formula  symmetry  method  result
FeCoMnNi intermetallic  Pmmm, #47  MEAM (force field)  unit cell volume 46.01 Å³; number of formula units Z 1
potassium magnesium aluminum hydride KMgAlH₆  I4/mmm, #139  DFT (r2SCAN)  unit-cell volume (Z = 4) 420.8 Å³
CaAs₂Se₄  R3̄m, #166  DFT (r2SCAN)  unit cell volume (hexagonal axes, Z = 3) 521.0 Å³
cesium tantalum selenide CsTaSe₃  Cmc2₁, #36  DFT (r2SCAN)  volume of the conventional unit cell (Z = 4) 636.0 Å³; volume per atom 31.80 Å³